{"formula": "La3Ru2Cu2Ge4", "sg": "Immm", "xc": "r²SCAN", "maximum ρλ over the transport axes [×10⁻¹⁶ Ω m²]": 29.6}
{"formula": "Sr₃Ag₃Ga", "sg": "#12", "xc": "r²SCAN", "maximum ρλ over the transport axes [×10⁻¹⁶ Ω m²]": 42.1}
{"formula": "YPt₂B", "sg": "#180", "xc": "r²SCAN", "maximum ρλ over the transport axes [×10⁻¹⁶ Ω m²]": 80.8}
{"formula": "Ti8IrPd3", "sg": "P4/mmm", "xc": "r²SCAN", "maximum ρλ over the transport axes [×10⁻¹⁶ Ω m²]": 29.8}
{"formula": "ZrSi₂", "sg": "#180", "xc": "r²SCAN", "maximum ρλ over the transport axes [×10⁻¹⁶ Ω m²]": 17.9}
{"formula": "La2Cu4Al5", "sg": "Fmmm", "xc": "r²SCAN", "maximum ρλ over the transport axes [×10⁻¹⁶ Ω m²]": 34.9}
{"formula": "AuF", "sg": "#62", "xc": "r²SCAN+rVV10", "maximum ρλ over the transport axes [×10⁻¹⁶ Ω m²]": 642}
{"formula": "Zr₅NiRu₄", "sg": "#123", "xc": "r²SCAN", "maximum ρλ over the transport axes [×10⁻¹⁶ Ω m²]": 29.7}
{"formula": "ScCu₂Ga", "sg": "#194", "xc": "r²SCAN", "maximum ρλ over the transport axes [×10⁻¹⁶ Ω m²]": 16.5}
{"formula": "CaLaRu2Si4", "sg": "Pm", "xc": "r²SCAN", "maximum ρλ over the transport axes [×10⁻¹⁶ Ω m²]": 55.4}
{"formula": "Zr₁₂IrIn₃", "sg": "#123", "xc": "r²SCAN", "maximum ρλ over the transport axes [×10⁻¹⁶ Ω m²]": 29.1}
{"formula": "La₅In₂Bi", "sg": "#140", "xc": "r²SCAN", "maximum ρλ over the transport axes [×10⁻¹⁶ Ω m²]": 47.9, "degree of transport spin polarisation [%]": 22}
{"formula": "YVSn", "sg": "P4/nmm", "xc": "r²SCAN", "maximum ρλ over the transport axes [×10⁻¹⁶ Ω m²]": 23.0}
{"formula": "RhPdSb₄", "sg": "#14", "xc": "r²SCAN", "maximum ρλ over the transport axes [×10⁻¹⁶ Ω m²]": 27.1}
{"formula": "Fe4RhIr3", "sg": "Pmmm", "xc": "r²SCAN", "maximum ρλ over the transport axes [×10⁻¹⁶ Ω m²]": 55.9}
{"formula": "EuZrAs₂", "sg": "#166", "xc": "r²SCAN", "maximum ρλ over the transport axes [×10⁻¹⁶ Ω m²]": 97.7}
{"formula": "Mg3Cu8Zn", "sg": "R3m", "xc": "r²SCAN", "maximum ρλ over the transport axes [×10⁻¹⁶ Ω m²]": 9.52}
{"formula": "Ba₄SnSb", "sg": "#141", "xc": "r²SCAN", "maximum ρλ over the transport axes [×10⁻¹⁶ Ω m²]": 76.9, "degree of transport spin polarisation [%]": 98}
{"formula": "La₅SiTe₄", "sg": "#87", "xc": "r²SCAN+rVV10", "maximum ρλ over the transport axes [×10⁻¹⁶ Ω m²]": 22.1}
{"formula": "TaRhGa", "sg": "P63/mmc", "xc": "r²SCAN", "maximum ρλ over the transport axes [×10⁻¹⁶ Ω m²]": 14.7}
{"formula": "BaAuGa₂Ge", "sg": "#119", "xc": "r²SCAN", "maximum ρλ over the transport axes [×10⁻¹⁶ Ω m²]": 38.3}
{"formula": "BaSr2Zn2Si2", "sg": "R-3m", "xc": "r²SCAN+rVV10", "maximum ρλ over the transport axes [×10⁻¹⁶ Ω m²]": 77.8, "degree of transport spin polarisation [%]": -2}
{"formula": "Y₆C₂NS₃", "sg": "#12", "xc": "r²SCAN", "maximum ρλ over the transport axes [×10⁻¹⁶ Ω m²]": 39.1}
{"formula": "Sc₃Rh₃Ga₈", "sg": "#71", "xc": "r²SCAN", "maximum ρλ over the transport axes [×10⁻¹⁶ Ω m²]": 25.9}